First-principles data

SrCaLa2CoTe2O12 in No. 146 by r²SCAN50 (remark: another spin order may be lower) => net magnetic moment 3.00 μB/formula unit